Computed values

Formula, Symmetry, Method, Result
NaBI4, "Cmcm, orthorhombic", r2SCAN+rVV10, volume of the unit cell (24 atoms) 884.4 Å³; volume per atom 36.85 Å³
Cs2PdTe2, "Immm, orthorhombic", DFT (r2SCAN), unit cell volume 390.5 Å³; number of atoms in the cell 10; volume per atom 39.05 Å³
ordered ZnS0.75Te0.25, "Amm2, orthorhombic", DFT-PBEsol, volume of the unit cell 340.4 Å³; number of atoms in the cell 16
Ba3Mg2ZnB3O9F3, "R3, rhombohedral", DFT-PBE, volume of the conventional unit cell (hexagonal axes) 879.3 Å³; number of atoms in the cell 63; volume per atom 13.96 Å³